| Formula | Space group | Case | Method | ZT_max (n-type, T = 600 K, κph scaled from 300 K) |
|---|---|---|---|---|
| ZnCd2MgSb4 | Pc | temperature: 300 | derived from AMSET without the carriers' screening of phonons (r2SCAN's bands fitted to HSE06's, with spin-orbit coupling), and from the phonons' Boltzmann equation (r2SCAN) | 2.22 |
| ScBiSe3 | P2_1/m | - | derived from AMSET without the carriers' screening of phonons (r2SCAN's bands fitted to HSE06's, with spin-orbit coupling), and from the phonons' Boltzmann equation (r2SCAN+rVV10) | 0.196 |